| compound | space group | theory | remark | E_form [eV atom⁻¹] | lab value |
|---|---|---|---|---|---|
| LaCuTe2 | P21/c | r²SCAN+rVV10 | - | -1.13 | - |
| NbHf₂LuO₈ | No. 119 | HSE06 | - | -3.16 | - |
| ZnPdSr | No. 187 | r2SCAN | - | -0.57 | - |
| Ni2GaGe | P63/mmc | HSE06 | doubtful: it includes the strain energy of another functional's geometry | -0.30 | - |
| BiHf₈ | No. 139 | r2SCAN | - | -0.05 | - |
| C14 Laves phase Fe₂Nb | - | r2SCAN | - | -0.02 | formation enthalpy = -11.1 kcal/mol (298 K) |
| C₇H₅Cl₂NO₂ | No. 19 | r²SCAN+rVV10 | - | -0.22 | - |
| NaSr3PtO6 | R-3c | r2SCAN | - | -2.22 | - |
| GaTaO₄ (gallium tantalate) | No. 1 | r2SCAN | - | -2.64 | - |
| Ba₂LiNTe | No. 123 | r2SCAN | - | -1.13 | - |
| ScBiSeTe₂ | No. 166 | optPBE-vdW | - | -0.82 | - |
| La2CuN3 | Immm | r²SCAN+rVV10 | - | -0.96 | - |
| AlCo₂Ba₂F₁₁ | No. 145 | r²SCAN+U | - | -3.44 | - |
| NiLuO₂ | No. 11 | r²SCAN+U | - | -2.47 | - |